Computed values

crystal; symmetry; functional; remark; result
InGaN2; No. 160; DFT-PBE; -; "volume of the conventional unit cell (hexagonal axes) 166.7 Å³; number of formula units Z 3"
ScNiGa5; No. 123; DFT (r2SCAN); -; volume of the conventional unit cell (Z = 1) 111.5 Å³
Ge2Mo3C3Sn2; P3m1; rev-vdW-DF2; -; "conventional cell volume 175.8 Å³; number of atoms in the cell 10; volume per atom 17.58 Å³"
SnMg5Se4Te2; P3m1; PET-OMat-S (machine-learned potential); -; volume of the conventional unit cell (12 atoms) 373.7 Å³
LiNi4ZnGe2; No. 166; DFT (r2SCAN); -; "unit cell volume (hexagonal axes) 276.2 Å³; number of formula units Z 3"
CaBiAlO4; No. 63; DFT (r2SCAN); -; "unit-cell volume 396.8 Å³; number of atoms in the cell 28"
Ba2GeTe4; No. 11; DFT (LDA); -; unit cell volume (Z = 2) 491.9 Å³
Ge3In2S6; No. 160; DFT (LDA); doubtful: it relaxed to a cell whose proportions differ from the given one's by over 8%; "unit-cell volume (hexagonal axes, 33 atoms) 661.3 Å³; volume per atom 20.04 Å³"
ZnAl2GeO6; P-3m1; SevenNet-l3i5+D3(BJ) (machine-learned potential); -; "cell volume 108.0 Å³; number of formula units Z 1"
LaMn9Si2; I41/amd; DFT-PBE; -; "conventional cell volume (48 atoms) 626.4 Å³; volume per atom 13.05 Å³"
InAl4N4As; No. 82; PET-OMAD-S+D3(BJ) (machine-learned potential); -; volume of the conventional unit cell (Z = 2) 260.5 Å³
AsS2; P-3m1; vdW-DF3-opt2; -; "volume of the unit cell 60.34 Å³; number of atoms in the cell 3"
CsNa2Zn3As3; P63/mcm; DFT (r2SCAN); -; "cell volume 466.2 Å³; number of atoms in the cell 18; volume per atom 25.90 Å³"
Nb; No. 70; PET-OMAD-S (machine-learned potential); -; "unit cell volume (8 atoms) 142.5 Å³; volume per atom 17.82 Å³"
B2 CoAl; Pm-3m; DFT-PBEsol; -; "unit cell volume 22.49 Å³; number of atoms in the cell 2; volume per atom 11.24 Å³"
calcite-type SrCO3; No. 167; DFT (r2SCAN); -; "conventional cell volume (hexagonal axes) 432.0 Å³; number of atoms in the cell 30; volume per atom 14.40 Å³"
Ti3CuPt2; No. 123; vdW-DF3-opt1; -; "unit cell volume 88.02 Å³; number of atoms in the cell 6; volume per atom 14.67 Å³"
Bi2TeO6; No. 64; DFT (r2SCAN); -; conventional cell volume (Z = 4) 482.4 Å³
Li2MgTl; No. 225; PET-MAD-S 1.6 (machine-learned potential); -; "conventional cell volume 299.9 Å³; number of atoms in the cell 16"
TiVNiBe3; R3m; DFT-PBE; -; unit cell volume (hexagonal axes, 18 atoms) 195.1 Å³
Ti3Te; No. 221; DFT-PBEsol; -; "unit-cell volume 68.13 Å³; number of formula units Z 1"
YSeI; No. 59; r²SCAN+D3(BJ); -; "unit cell volume 212.1 Å³; number of formula units Z 2; volume per atom 35.35 Å³"
NiPdP; No. 189; r²SCAN+rVV10; -; "cell volume 115.1 Å³; number of atoms in the cell 9; volume per atom 12.79 Å³"
TaIrZn2; No. 119; DFT-PBEsol; -; "unit cell volume 116.6 Å³; number of formula units Z 2"
FePt2Zn; No. 123; SOGGA; -; "volume of the conventional unit cell 54.26 Å³; number of atoms in the cell 4"
MnIr3; No. 65; DFT (r2SCAN); -; unit cell volume (Z = 2) 112.2 Å³
FeRu2B3; No. 155; hybrid DFT (HSE06); -; "conventional cell volume (hexagonal axes) 166.7 Å³; number of atoms in the cell 18"
NiCo2Ge2; No. 127; DFT-PBEsol; -; "unit cell volume 119.1 Å³; number of formula units Z 2; volume per atom 11.91 Å³"
FePtNi6; No. 123; DFT-PBEsol; -; "unit cell volume (8 atoms) 89.12 Å³; volume per atom 11.14 Å³"
double perovskite Ba2LuSbO6; -; DFT (r2SCAN); -; "volume of the conventional unit cell 588.8 Å³; number of atoms in the cell 40"
MoN2; P-6m2; PET-OMat-S (machine-learned potential); -; "volume of the conventional unit cell 28.73 Å³; number of formula units Z 1; volume per atom 9.578 Å³"
Cs2SnBi2; No. 72; hybrid DFT (HSE06); -; volume of the unit cell (Z = 4) 1014 Å³